First-principles data

Bi2FeAlO6 in #7 / r2SCAN+U / largest atomic magnetic moment: 3.89 μ_B / μ_0M_s: 0.00 T / min(E_non-FM) − E_FM: -165.3 meV per magnetic atom
BaNi2Al2 in P4/nmm / r2SCAN meta-GGA / formation energy per atom: -0.2 eV per atom
NaReN2 in #194 / HSE06 hybrid DFT / calculated lowest direct bandgap: 2.63 eV / calculated electronic band gap E_g with SOC included: 0.66 eV
Ba3HfTi2O9 in #164 / SevenNet-0 (machine-learned potential) (remark: without LO-TO splitting) / top zone-centre optical mode: 741 1/cm
FeCu3 in #187 / r2SCAN meta-GGA / PDOS(E_F) of iron 3d orbitals per eV per atom of Fe: 0.67 / PDOS(E_F) of copper 3d orbitals per eV per atom of Cu: 0.10
Ac2SnTe in #141, (100) surface plane / r2SCAN meta-GGA / E_vac − E_F: 3.3 eV
BaMg2Bi2(0001) with a Ba2ZrO4(001) overlayer / r2SCAN+rVV10 with HSE06 band edges / valence band step from BaMg2Bi2 to Ba2ZrO4: -4.10 eV / conduction band step from BaMg2Bi2 to Ba2ZrO4: -0.06 eV
Sc2Se2S in #71, T = 600 K / r2SCAN meta-GGA / frequency below which phonons contribute 50% of κ_L in 100 nm grains: 84 1/cm / frequency below which phonons contribute 90% of κ_L in 100 nm grains: 191 1/cm
Zr2SiN4 in #62 / r2SCAN meta-GGA / volumetric mass density: 5.47 g/cm³ / decomposition energy ΔE_d (compound minus competing phases): 263 meV per atom / cohesive energy (E_coh): 6.40 eV per atom
Li4ZnSe3 in Cc / r2SCAN meta-GGA / cell volume per atom: 20 A^3/atom
Na3U3NpN8 in #166 / r2SCAN meta-GGA / energy above the hull (EAH): 74 meV per atom / cohesive energy (E_coh): 5.37 eV per atom / volumetric mass density: 7.86 g/cm³ / formation energy with SOC: -1.265 eV per atom
ZrSiO4 in #141 / DFT (PBEsol) / formation energy per atom: -3.3 eV per atom; vs experiment: formation enthalpy = -3.5125 eV/atom (zircon, 298 K)
Cs3Dy2YS6 in #12 / HSE06 hybrid DFT (remark: 4f levels left out) / calculated bandgap: 3.0 eV
a-HfO2–RuTa interface / r2SCAN meta-GGA (remark: a learned potential made the glass; this method failed a lab check: effective work function on HfO₂) / eWF: 3.94 eV
W5Mo7 in #10, Pb(Mo) (site 4 of 4), 1 out of 14 / r2SCAN+rVV10 / near-Fermi-level density of states (DOS, window half-width ≈ 0.4 eV): 0.515 states/eV per atom
C13H11ClF3NO2 in #2 / r2SCAN meta-GGA / r2SCAN band gap without spin-orbit coupling: 3.42 eV
Ca2AcNbN4 in #31 / r2SCAN meta-GGA / hole effective mass along the a axis: 0.86 m_e / hole effective mass along the c axis: 2.9 m_e / hole effective mass along [010]: 6.7 m_e
LaNiAuGe2 in I-4m2 / r2SCAN meta-GGA / Ni NQCC (absolute value): 3.35 MHz / frequency of the uppermost Ni NQR line: 1.68 MHz / electric field gradient V_zz at Ge: 6.73 ×10²¹ V/m² / asymmetry parameter η of the Ge EFG tensor: 0.71 / Ge NQCC (absolute value): 31.9 MHz / frequency of the uppermost Ge NQR line: 5.10 MHz
Tl2CN2 in P-1 / r2SCAN+rVV10 / G: 11.1 GPa / E: 28.2 GPa / Poisson's coefficient ν: 0.27 / volumetric mass density: 7.60 g/cm³ / bulk modulus of elasticity: 17.4 GPa / elastic anisotropy index Aᵁ: 2.2
HgF in #139 / r2SCAN meta-GGA / formation energy per atom: -1.3 eV per atom; vs experiment: formation enthalpy = -485.3 kJ/mol for Hg2F2 (298.15 K)
Mg8Pt6Sb in R-3 / r2SCAN meta-GGA / real dielectric function ε_1(633 nm): -7.7 / imaginary permittivity ε″ at 633 nm: 15
LaCd(100)/hexagonal Si3N4(10-10) interface / r2SCAN+rVV10 (remark: this method failed a lab check: work of separation) / work of separation: 3.18 J/m²
Ca2NiZn in #160 / r2SCAN+rVV10 / optical absorption per unit volume of a small spherical particle in water between 400 and 700 nm: 35 μm²/μm³ / optical absorption per unit volume of a small spherical particle in water between 700 and 1350 nm: 8.6 μm²/μm³
Hf2ZrNi4Bi2Sb2 in #121, T = 600 K / r2SCAN meta-GGA / a-axis lattice thermal conductivity of a single 100 nm grain: 2.4 W/(m K) / κ_L along b in a single 100 nm grain: 2.4 W/(m K) / lattice thermal conductivity along the c axis within a single 100 nm grain: 2.4 W/(m K)